DFT results

## Sr₃SiO₅ (I4/mcm), n-type carriers
HSE06 + spin-orbit coupling results
(S²σ/τ)_max at T = 300 K subject to abs(S) ≥ 100 μV/K: 2.6 ×10¹⁰ W/(m K² s)
(S²σ/τ)_max at T = 600 K subject to abs(S) ≥ 100 μV/K: 19 ×10¹⁰ W/(m K² s)

## GaAl₂Sb₃ (Cc), n-type carriers
HSE06 + spin-orbit coupling results
highest power factor normalised by the relaxation time at 300 K: 29 ×10¹⁰ W/(m K² s)
highest power factor normalised by the relaxation time at 600 K: 71 ×10¹⁰ W/(m K² s)
highest power factor normalised by the relaxation time at 900 K: 120 ×10¹⁰ W/(m K² s)

## Al₂SbP (I4̄2d), valence-band holes
r2SCAN + spin-orbit coupling results
highest power factor normalised by the relaxation time at 300 K: 11 ×10¹⁰ W/(m K² s)
highest power factor normalised by the relaxation time at 600 K: 37 ×10¹⁰ W/(m K² s)
highest power factor normalised by the relaxation time at 900 K: 64 ×10¹⁰ W/(m K² s)

## SrHBr (P4/nmm), valence-band holes
HSE06 + spin-orbit coupling results
highest power factor normalised by the relaxation time at 300 K: 16 ×10¹⁰ W/(m K² s)
highest power factor normalised by the relaxation time at 600 K: 36 ×10¹⁰ W/(m K² s)
highest power factor normalised by the relaxation time at 900 K: 51 ×10¹⁰ W/(m K² s)

## ZnGaON (Pca2₁), n-type carriers
HSE06 + spin-orbit coupling results
highest power factor normalised by the relaxation time at 300 K: 1.9 ×10¹⁰ W/(m K² s)
highest power factor normalised by the relaxation time at 600 K: 5.3 ×10¹⁰ W/(m K² s)
highest power factor normalised by the relaxation time at 900 K: 9.5 ×10¹⁰ W/(m K² s)

## Ba₃CaSn₂O₆ (P3̄m1), n-type carriers
HSE06 + spin-orbit coupling results
highest power factor normalised by the relaxation time at 300 K: 13 ×10¹⁰ W/(m K² s)
highest power factor normalised by the relaxation time at 600 K: 40 ×10¹⁰ W/(m K² s)
highest power factor normalised by the relaxation time at 900 K: 63 ×10¹⁰ W/(m K² s)

## NbO2 (P21/c), electrons
r2SCAN + spin-orbit coupling results
remark: The undoped crystal's own electrons and holes change the coefficient by 10 μV/K or more up to 10¹⁸ per cm³ at 300 K, up to 10²⁰ at 600 K and up to 10²⁰ at 900 K, and the second set's often at heavier doping and lower temperature too. Those values hang on the gap, and on giving electrons and holes the same relaxation time. r2SCAN usually makes a gap too narrow. HSE06 gives these bands a gap of 0.99 eV
highest power factor normalised by the relaxation time at 300 K: 19 ×10¹⁰ W/(m K² s)
highest power factor normalised by the relaxation time at 600 K: 29 ×10¹⁰ W/(m K² s)
highest power factor normalised by the relaxation time at 900 K: 31 ×10¹⁰ W/(m K² s)

## Bi₂AsS₂ (C2/m), n-type carriers
r2SCAN + spin-orbit coupling results
remark: The undoped crystal's own electrons and holes change the coefficient by 10 μV/K or more up to 10¹⁹ per cm³ at 300 K, up to 10²⁰ at 600 K and up to 10²⁰ at 900 K, and the second set's often at heavier doping and lower temperature too. Those values hang on the gap, and on giving electrons and holes the same relaxation time. r2SCAN usually makes a gap too narrow. HSE06 gives these bands a gap of 0.12 eV
(S²σ/τ)_max at T = 900 K subject to abs(S) ≥ 100 μV/K: 30 ×10¹⁰ W/(m K² s)

## AgBiCr₄O₁₄ (I4), valence-band holes
r2SCAN + spin-orbit coupling results
remark: The holes are so heavy that they may hop rather than move in bands, which the calculation assumes
highest power factor normalised by the relaxation time at 300 K: 0.96 ×10¹⁰ W/(m K² s)
highest power factor normalised by the relaxation time at 600 K: 0.66 ×10¹⁰ W/(m K² s)
highest power factor normalised by the relaxation time at 900 K: 0.64 ×10¹⁰ W/(m K² s)

## TbN (Fm3̄m), n-type carriers
HSE06 results
highest power factor normalised by the relaxation time at 300 K: 8.9 ×10¹⁰ W/(m K² s)
highest power factor normalised by the relaxation time at 600 K: 24 ×10¹⁰ W/(m K² s)
highest power factor normalised by the relaxation time at 900 K: 43 ×10¹⁰ W/(m K² s)

## Mg3Al2N4 (C2/c), holes
r2SCAN + spin-orbit coupling results
highest power factor normalised by the relaxation time at 300 K: 15 ×10¹⁰ W/(m K² s)
highest power factor normalised by the relaxation time at 600 K: 29 ×10¹⁰ W/(m K² s)
highest power factor normalised by the relaxation time at 900 K: 39 ×10¹⁰ W/(m K² s)

## BaMg2Si2 (I4/mmm), electrons
HSE06 + spin-orbit coupling results
highest power factor normalised by the relaxation time at 300 K: 2.0 ×10¹⁰ W/(m K² s)
highest power factor normalised by the relaxation time at 600 K: 12 ×10¹⁰ W/(m K² s)
highest power factor normalised by the relaxation time at 900 K: 27 ×10¹⁰ W/(m K² s)